DFT results

compound	space group	method	frequency of the highest optical mode at Γ calculated with the HSE06 hybrid functional, neglecting LO–TO splitting [1/cm]	maximum IR mode intensity calculated with HSE06 [km/mol per formula unit]	volume-normalized sum of all IR mode intensities calculated with HSE06 [km/mol per Å³]	HSE06-calculated ratio of the strongest infrared line's strength to the summed strength of all lines [%]	strongest IR-active phonon frequency from the HSE06 hybrid functional [1/cm]
tetragonal Ag2BeSnSe4 (silver beryllium tin selenide)	#121	DFT-HSE06	495	941	9.39	51	408